First-principles data

L21 Pd2HfAl / HSE06 / unit-cell volume 261.3 Å³ / number of formula units Z 4
tetragonal TaMoSe (P4/nmm) / r2SCAN+rVV10 / unit-cell volume 110.0 Å³ / number of formula units Z 2
tetragonal Ti2Ru4NiAl3 (P4mm) / r²SCAN / unit-cell volume 135.2 Å³ / number of formula units Z 1
HfRh (Pmma) / r²SCAN / unit-cell volume 68.93 Å³ / number of formula units Z 2
delafossite AgScO2 / PBEsol+U / unit-cell volume (hexagonal axes) 162.4 Å³ / number of atoms in the cell 12
tetragonal Li4GaBr5 (I4/m) / r2SCAN0 / unit-cell volume 459.4 Å³ / number of atoms in the cell 20
monoclinic ordered W0.5Mo0.5O3 (Pm) / r2SCAN+rVV10 / unit-cell volume (8 atoms) 98.03 Å³
rhombohedral TlInNP (R3m) / PET-MAD-S 1.6 (machine-learned potential) / unit-cell volume (hexagonal axes) 253.6 Å³ / number of atoms in the cell 12 / volume per atom 21.14 Å³
tetragonal Ca6CN2Te (P4/mmm) / GGA-PBEsol / unit-cell volume (10 atoms) 204.2 Å³
orthorhombic In5N2Sb3 (Imm2) / r²SCAN / unit-cell volume (Z = 2) 471.9 Å³
rhombohedral K5AgAs2 (R-3m) / r²SCAN / unit-cell volume (hexagonal axes) 775.0 Å³ / number of atoms in the cell 24
orthorhombic Ge2BiGa3Se8 (C222) / GGA-PBE / unit-cell volume (Z = 2) 684.2 Å³ / volume per atom 24.44 Å³
CSi2 (I4/mmm) / PET-OMat-S (machine-learned potential) / unit-cell volume 99.91 Å³ / number of formula units Z 2 / volume per atom 16.65 Å³
PH2Cl2 (P1) / r2SCAN+D4 / unit-cell volume (Z = 2) 193.7 Å³
ordered Hf0.5Zr0.5O2 (R-3m) / LAK / unit-cell volume (hexagonal axes) 199.3 Å³ / number of atoms in the cell 18
tetragonal WTiC (I-4m2) / PET-OMAD-S (machine-learned potential) / unit-cell volume (12 atoms) 150.9 Å³
tetragonal Al4PSbAs2 (I-4) / MACE-MPA-0 (machine-learned potential) / unit-cell volume 383.0 Å³ / number of formula units Z 2
SrZr2Pt2 (I4/mmm) / LDA / unit-cell volume 227.3 Å³ / number of atoms in the cell 10
α-Sn (Fd-3m) / LDA / unit-cell volume (8 atoms) 268.7 Å³
RhSeI (P63mc) / GGA-PBE / unit-cell volume (Z = 2) 166.0 Å³ / volume per atom 27.66 Å³
Ca4AuZn (P4/mmm) / SG4 / unit-cell volume (6 atoms) 174.0 Å³
tetragonal CaPd2P2 (P4/mmm) / r2SCAN-L / unit-cell volume 85.40 Å³ / number of atoms in the cell 5 / volume per atom 17.08 Å³
rhombohedral NiSnCl6 (R-3) / r²SCAN / unit-cell volume (hexagonal axes) 536.5 Å³ / number of atoms in the cell 24 / volume per atom 22.36 Å³
rhombohedral NaZr3C2O2 (R-3m) / r²SCAN / unit-cell volume (hexagonal axes) 305.8 Å³ / number of atoms in the cell 24
Ca2CdAsBi (Cmc21) / HSE06 / unit-cell volume 577.3 Å³ / number of atoms in the cell 20
orthorhombic Zr3Ru (Immm) / optB86b-vdW / unit-cell volume (8 atoms) 157.3 Å³
BaSr3Sn2S8 (C2) / MACE-MPA-0 (machine-learned potential) / unit-cell volume 813.4 Å³ / number of atoms in the cell 28
monoclinic ZrSn2S4Se2 (C2/m) / PET-MAD-S 1.6+D3(BJ) (machine-learned potential) / unit-cell volume 433.8 Å³ / number of formula units Z 2 / volume per atom 24.10 Å³
rhombohedral Sn2AsS (R-3m) / LDA / unit-cell volume (hexagonal axes) 272.9 Å³ / number of formula units Z 3
VRu4Ge3 (I4/mmm) / r²SCAN / unit-cell volume 217.0 Å³ / number of atoms in the cell 16
hexagonal Zr5GeSb3 (P63/mcm) / r2SCAN+rVV10 / unit-cell volume 377.8 Å³ / number of atoms in the cell 18 / volume per atom 20.99 Å³
LuPdAgSn (F-43m) / r²SCAN / unit-cell volume (Z = 4) 309.8 Å³ / volume per atom 19.36 Å³